[r2SCAN] CsTaMoO6 (Imma): zz component of the Cs electric-field-gradient tensor in its principal axis system = 0.38 ×10²¹ V/m², ηQ(Cs) = 0.03, absolute value of the nuclear quadrupole coupling constant of cesium = 0.031 MHz, highest-frequency Cs NQR line = 0.007 MHz, zz component of the Ta electric-field-gradient tensor in its principal axis system = -14.7 ×10²¹ V/m², ηQ(Ta) = 0.58
[r2SCAN] Fr2KAm2Si4O14 (Cmmm, orthorhombic): zz component of the Fr electric-field-gradient tensor in its principal axis system = -11.7 ×10²¹ V/m², ηQ(Fr) = 0.05, zz component of the K electric-field-gradient tensor in its principal axis system = 1.20 ×10²¹ V/m², ηQ(K) = 0.74, absolute value of the nuclear quadrupole coupling constant of potassium = 1.75 MHz, highest-frequency K NQR line = 0.951 MHz
[r2SCAN] CuSnO(AsO4) (C2/c, monoclinic): zz component of the As electric-field-gradient tensor in its principal axis system = 2.86 ×10²¹ V/m², ηQ(As) = 0.74, absolute value of the nuclear quadrupole coupling constant of arsenic = 21.5 MHz, highest-frequency As NQR line = 11.7 MHz
[r2SCAN] MgZr2C (magnesium zirconium carbide) (P63/mmc, hexagonal): zz component of the Mg electric-field-gradient tensor in its principal axis system = -2.22 ×10²¹ V/m², ηQ(Mg) = 0.00, absolute value of the nuclear quadrupole coupling constant of magnesium = 10.7 MHz, highest-frequency Mg NQR line = 3.21 MHz, zz component of the Zr electric-field-gradient tensor in its principal axis system = 5.38 ×10²¹ V/m², ηQ(Zr) = 0.00
[r2SCAN] Sc2ZrAlN (scandium zirconium aluminum nitride) (P4/mmm, tetragonal): zz component of the Sc electric-field-gradient tensor in its principal axis system = -7.44 ×10²¹ V/m², ηQ(Sc) = 0.37, absolute value of the nuclear quadrupole coupling constant of scandium = 39.6 MHz, highest-frequency Sc NQR line = 8.36 MHz, zz component of the Zr electric-field-gradient tensor in its principal axis system = -17.5 ×10²¹ V/m², ηQ(Zr) = 0.00
[r2SCAN] CaY2ZrAs4 (calcium yttrium zirconium arsenide) (P2/m, monoclinic): zz component of the Ca electric-field-gradient tensor in its principal axis system = 0.29 ×10²¹ V/m², ηQ(Ca) = 0.47, absolute value of the nuclear quadrupole coupling constant of calcium = 0.284 MHz, highest-frequency Ca NQR line = 0.060 MHz, zz component of the Zr electric-field-gradient tensor in its principal axis system = -3.18 ×10²¹ V/m², ηQ(Zr) = 0.29
[r2SCAN] intermetallic NbFeNi (Imma, orthorhombic): zz component of the Ni electric-field-gradient tensor in its principal axis system = 1.22 ×10²¹ V/m², ηQ(Ni) = 0.08, absolute value of the nuclear quadrupole coupling constant of nickel = 4.77 MHz, highest-frequency Ni NQR line = 2.39 MHz
[r2SCAN] SrAgPdF6 (P-31c): zz component of the F electric-field-gradient tensor in its principal axis system = 13.9 ×10²¹ V/m², ηQ(F) = 0.26
[r2SCAN] Na2CdZn2O4 (sodium cadmium zinc oxide) (C2/m, monoclinic): zz component of the Zn electric-field-gradient tensor in its principal axis system = -9.11 ×10²¹ V/m², ηQ(Zn) = 0.28, absolute value of the nuclear quadrupole coupling constant of zinc = 26.9 MHz, highest-frequency Zn NQR line = 7.94 MHz
[r2SCAN] MnCo2CuN (manganese cobalt copper nitride) (P4/mmm, tetragonal): zz component of the N electric-field-gradient tensor in its principal axis system = -0.56 ×10²¹ V/m², ηQ(N) = 0.00, absolute value of the nuclear quadrupole coupling constant of nitrogen = 0.277 MHz, highest-frequency N NQR line = 0.207 MHz
[r2SCAN] intermetallic AgZnIn4 (P4/mmm, tetragonal): zz component of the Ag electric-field-gradient tensor in its principal axis system = -0.78 ×10²¹ V/m², ηQ(Ag) = 0.00, zz component of the In electric-field-gradient tensor in its principal axis system = 0.54 ×10²¹ V/m², ηQ(In) = 0.82, absolute value of the nuclear quadrupole coupling constant of indium = 10.1 MHz, highest-frequency In NQR line = 1.59 MHz
[r2SCAN] Fr2KZrOF5 (I4mm, tetragonal): zz component of the Fr electric-field-gradient tensor in its principal axis system = -9.60 ×10²¹ V/m², ηQ(Fr) = 1, zz component of the K electric-field-gradient tensor in its principal axis system = -1.11 ×10²¹ V/m², ηQ(K) = 0.00, absolute value of the nuclear quadrupole coupling constant of potassium = 1.62 MHz, highest-frequency K NQR line = 0.812 MHz
[r²SCAN+U] La4Co3MnO12 (lanthanum cobalt manganese oxide) (P-1, triclinic): zz component of the Mn electric-field-gradient tensor in its principal axis system = 0.56 ×10²¹ V/m², ηQ(Mn) = 0.29, absolute value of the nuclear quadrupole coupling constant of manganese = 4.49 MHz, highest-frequency Mn NQR line = 1.33 MHz
[r2SCAN] Ca2Cu2ThS5 (calcium copper thorium sulfide) (C2/m, monoclinic): zz component of the Ca electric-field-gradient tensor in its principal axis system = 2.97 ×10²¹ V/m², ηQ(Ca) = 0.42, absolute value of the nuclear quadrupole coupling constant of calcium = 2.93 MHz, highest-frequency Ca NQR line = 0.616 MHz, zz component of the Cu electric-field-gradient tensor in its principal axis system = 1.10 ×10²¹ V/m², ηQ(Cu) = 0.00
[r2SCAN] 2-MnP4 (P-1): zz component of the Mn electric-field-gradient tensor in its principal axis system = -4.41 ×10²¹ V/m², ηQ(Mn) = 0.83, absolute value of the nuclear quadrupole coupling constant of manganese = 35.2 MHz, highest-frequency Mn NQR line = 9.57 MHz
[r2SCAN] TmIrGe (thulium iridium germanide) (Pnma, orthorhombic): zz component of the Ge electric-field-gradient tensor in its principal axis system = 4.57 ×10²¹ V/m², ηQ(Ge) = 0.53, absolute value of the nuclear quadrupole coupling constant of germanium = 21.7 MHz, highest-frequency Ge NQR line = 3.53 MHz
[r2SCAN] intermetallic Sc4MgRhGa2 (R-3m, rhombohedral): zz component of the Mg electric-field-gradient tensor in its principal axis system = -0.69 ×10²¹ V/m², ηQ(Mg) = 0.00, absolute value of the nuclear quadrupole coupling constant of magnesium = 3.31 MHz, highest-frequency Mg NQR line = 0.994 MHz, zz component of the Rh electric-field-gradient tensor in its principal axis system = 7.78 ×10²¹ V/m², ηQ(Rh) = 0.00
[r²SCAN+rVV10] NiSc3I3 (nickel scandium iodide) (P21/m, monoclinic): zz component of the Ni electric-field-gradient tensor in its principal axis system = -6.03 ×10²¹ V/m², ηQ(Ni) = 0.24, absolute value of the nuclear quadrupole coupling constant of nickel = 23.6 MHz, highest-frequency Ni NQR line = 11.9 MHz
[r²SCAN+rVV10] YAg3Sc2Te6 (yttrium silver scandium telluride) (C2/m, monoclinic): zz component of the Y electric-field-gradient tensor in its principal axis system = 0.77 ×10²¹ V/m², ηQ(Y) = 0.36, zz component of the Sc electric-field-gradient tensor in its principal axis system = -0.35 ×10²¹ V/m², ηQ(Sc) = 0.25, absolute value of the nuclear quadrupole coupling constant of scandium = 1.84 MHz, highest-frequency Sc NQR line = 0.392 MHz
[r2SCAN] Cu2HfTeS2 (C2/m): zz component of the Hf electric-field-gradient tensor in its principal axis system = 11.7 ×10²¹ V/m², ηQ(Hf) = 0.71, absolute value of the nuclear quadrupole coupling constant of hafnium = 950 MHz, highest-frequency Hf NQR line = 193 MHz, zz component of the Te electric-field-gradient tensor in its principal axis system = -10.7 ×10²¹ V/m², ηQ(Te) = 0.77
[r2SCAN] Y6CO2N2 (C2/m): zz component of the N electric-field-gradient tensor in its principal axis system = -0.57 ×10²¹ V/m², ηQ(N) = 0.54, absolute value of the nuclear quadrupole coupling constant of nitrogen = 0.280 MHz, highest-frequency N NQR line = 0.248 MHz
[r2SCAN] intermetallic Sr3RhAu (P21/c, monoclinic): zz component of the Rh electric-field-gradient tensor in its principal axis system = 2.74 ×10²¹ V/m², ηQ(Rh) = 0.94
[r2SCAN] Zr2PdH2 (zirconium palladium hydride) (I4/mmm, tetragonal): zz component of the Zr electric-field-gradient tensor in its principal axis system = -1.46 ×10²¹ V/m², ηQ(Zr) = 0.00, absolute value of the nuclear quadrupole coupling constant of zirconium = 6.22 MHz, highest-frequency Zr NQR line = 1.87 MHz, zz component of the Pd electric-field-gradient tensor in its principal axis system = -4.49 ×10²¹ V/m², ηQ(Pd) = 0.00
[r2SCAN] CaYbNi4Ge2 (calcium ytterbium nickel germanide) (P-6m2, hexagonal): zz component of the Ca electric-field-gradient tensor in its principal axis system = -3.34 ×10²¹ V/m², ηQ(Ca) = 0.00, absolute value of the nuclear quadrupole coupling constant of calcium = 3.29 MHz, highest-frequency Ca NQR line = 0.705 MHz, zz component of the Ge electric-field-gradient tensor in its principal axis system = 13.1 ×10²¹ V/m², ηQ(Ge) = 0.00
[r2SCAN] ScRh4Ge2 (scandium rhodium germanide) (Pnma, orthorhombic): zz component of the Sc electric-field-gradient tensor in its principal axis system = 2.49 ×10²¹ V/m², ηQ(Sc) = 0.37, absolute value of the nuclear quadrupole coupling constant of scandium = 13.2 MHz, highest-frequency Sc NQR line = 2.80 MHz
[r2SCAN] Ti2FeNiIr2Al2 (P-4m2): zz component of the Ni electric-field-gradient tensor in its principal axis system = 0.07 ×10²¹ V/m², ηQ(Ni) = 0.00, absolute value of the nuclear quadrupole coupling constant of nickel = 0.263 MHz, highest-frequency Ni NQR line = 0.131 MHz, zz component of the Al electric-field-gradient tensor in its principal axis system = 0.32 ×10²¹ V/m², ηQ(Al) = 0.88
[r²SCAN+U] LiV2O5 (Pmn21): zz component of the Li electric-field-gradient tensor in its principal axis system = -0.076 ×10²¹ V/m², ηQ(Li) = 0.39, absolute value of the nuclear quadrupole coupling constant of lithium = 0.074 MHz, highest-frequency Li NQR line = 0.038 MHz
[r²SCAN+rVV10] Rb2HgZn2Br6 (rubidium mercury zinc bromide) (P-1, triclinic): zz component of the Rb electric-field-gradient tensor in its principal axis system = 1.70 ×10²¹ V/m², ηQ(Rb) = 0.49, absolute value of the nuclear quadrupole coupling constant of rubidium = 5.48 MHz, highest-frequency Rb NQR line = 2.85 MHz, zz component of the Zn electric-field-gradient tensor in its principal axis system = -5.40 ×10²¹ V/m², ηQ(Zn) = 0.78
[r2SCAN] intermetallic La6YRh4 (P1, triclinic): zz component of the Y electric-field-gradient tensor in its principal axis system = -5.54 ×10²¹ V/m², ηQ(Y) = 0.64
[r2SCAN] Pd2Ag2AuIn2 (C2/m): zz component of the In electric-field-gradient tensor in its principal axis system = 1.93 ×10²¹ V/m², ηQ(In) = 0.31, absolute value of the nuclear quadrupole coupling constant of indium = 35.9 MHz, highest-frequency In NQR line = 5.95 MHz
[r²SCAN+rVV10] HgAsS2Br (P21/m): zz component of the As electric-field-gradient tensor in its principal axis system = -17.6 ×10²¹ V/m², ηQ(As) = 0.68, absolute value of the nuclear quadrupole coupling constant of arsenic = 132 MHz, highest-frequency As NQR line = 71.1 MHz, zz component of the Br electric-field-gradient tensor in its principal axis system = 40.0 ×10²¹ V/m², ηQ(Br) = 0.04
[r2SCAN] Rh3Pt4Zn2 (C2/m): zz component of the Zn electric-field-gradient tensor in its principal axis system = -0.49 ×10²¹ V/m², ηQ(Zn) = 0.08, absolute value of the nuclear quadrupole coupling constant of zinc = 1.46 MHz, highest-frequency Zn NQR line = 0.436 MHz